{"compound": "GaBP2", "space_group": "R3m", "method": "vdW-DF-C09", "unit cell volume (hexagonal axes, Z = 6) [Å³]": 384.2}
{"compound": "CsTlZnB2O5", "space_group": "P-1", "method": "r2SCAN meta-GGA", "unit cell volume [Å³]": 328.4, "number of atoms in the cell": 20}
{"compound": "Ga2Al3N4As", "space_group": "Imm2", "method": "r2SCAN meta-GGA", "cell volume V (Z = 2) [Å³]": 254.8, "volume per atom [Å³]": 12.74}
{"compound": "K2Li2Th3P4", "space_group": "P3m1", "method": "r²SCAN+rVV10", "volume of the unit cell (11 atoms) [Å³]": 302.9}